Calculated properties

Task: estimate the r2SCAN+rVV10 with HSE06 band edges result for an As-site vacancy (V(As)) in Sn2As2Te5 (space group P-3m1) (defect formation energy minimized over growth conditions) (remark: Its formation energy is below zero at every Fermi level, so either the crystal takes up this defect in bulk, or a competing phase that would limit it isn't listed).
Answer: formation energy at the VBM for charge state 0 -0.31 eV, formation energy at the VBM for charge state -1 -0.31 eV, formation energy at the VBM for charge state -2 -0.31 eV and formation energy at the VBM for charge state -3 -0.30 eV